orthorhombic calcium magnesium oxide Ca₃MgO₄ (space group Cmmm, no. 65), vanadium-for-Mg substitution | r²SCAN with HSE06 band edges (remark: Its formation energy is below zero at every Fermi level, so either the crystal takes up this defect in bulk, or a competing phase that would limit it isn't listed) | unpaired electron count at charge +3 0.00 | unpaired electron count at charge +2 1 | unpaired electron count at charge +1 2 | unpaired electron count at charge 0 3